First-principles data

| Compound | Space group | Functional | Calculated E_gap [eV] | measured |
|---|---|---|---|---|
| MgBiSbF8 | Cm | DFT (LDA) | 4.35 | - |
| hexagonal MoO3 (molybdenum(VI) oxide) | P6_3 | MS0 | 2.50 | MoO3 (α, Pnma): band gap = 3.1 eV |
| Ca7O6S | R-3 | DFT-r2SCAN | 3.79 | - |
| hexagonal Y2FeCo3 | P6_3/mmc | DFT-r2SCAN | 0.00 | - |